Simulation summary

When B2AsSb (space group P-4m2) is calculated with PBEsol, the softest optical mode frequency at q = 0 (negative if unstable) is 153.4 1/cm, the mean κ_lat (T = 300 K) is 294.8 W m⁻¹ K⁻¹, the κ_L (⊥ c, 300 K) is 340.5 W m⁻¹ K⁻¹, the phonon thermal conductivity along the c-axis at 300 K is 203.4 W m⁻¹ K⁻¹ and the direction-averaged lattice contribution to the thermal conductivity at 300 K with every element isotopically pure is 386.5 W m⁻¹ K⁻¹.
When NaCaI₃ (space group R3c) is calculated with r2SCAN+rVV10, the mean atomic volume is 38.2 Å³ per atom.